Li$_3$LaAs$_2$ in P$\bar{3}$m1 by HSE06 hybrid DFT → calculated smallest direct gap 1.389 eV, median energy of the optical transitions 3.844 eV